[r2SCAN meta-GGA] GeSi3C6 (Cm, no. 8): volume of the conventional unit cell = 196.0 Å³, number of formula units Z = 2, volume per atom = 9.802 Å³
[GGA-PBE] KCu2NbSe4 (Ama2, no. 40): volume of the conventional unit cell = 867.5 Å³, number of atoms in the cell = 32, volume per atom = 27.11 Å³
[GGA-PBEsol] AlGaN2 (R-3m): volume of the conventional unit cell (hexagonal axes) = 106.2 Å³, number of formula units Z = 3
[PET-OMat-S (machine-learned potential)] Al2AsSb (P-4m2): volume of the conventional unit cell = 107.0 Å³, number of atoms in the cell = 4
[GGA-PBEsol] Cu2HgSiSSe3 (Cm, no. 8): volume of the conventional unit cell = 341.5 Å³, number of formula units Z = 2
[r2SCAN meta-GGA] Sc2Fe3Si5 (P4/mnc): volume of the conventional unit cell = 534.0 Å³, number of formula units Z = 4
[HSE06+D3] WMoTe4 (P-6m2, no. 187): volume of the conventional unit cell (6 atoms) = 142.2 Å³, volume per atom = 23.70 Å³
[r2SCAN meta-GGA] CrMnRh6 (P4/mmm, no. 123): volume of the conventional unit cell = 109.3 Å³, number of formula units Z = 1